Calculated properties

According to HSE06, Si2(CN2)N2 (Aea2) has a calculated band gap of 5.77 eV. At the revTPSS level, TaRh2Zn (I4/mmm) shows a calculated band gap of 0.00 eV. At the HSE06 level, antimony chloride oxide (C2/m) shows a calculated band gap of 3.94 eV. According to HSEsol, BeP2 (P21/c) has a calculated band gap of 1.66 eV.